First-principles data

compound, space group, theory, calculated minimum direct band gap with spin-orbit coupling [eV]
Rb4TlCl5, No. 87, r2SCAN+rVV10, 4.02
Cs2Pa3NpO12, No. 166, r2SCAN, 0.82
LiAgPa2O6, No. 146, r2SCAN, 2.83
Ag2HfI8, C2/m, r2SCAN+rVV10, 1.21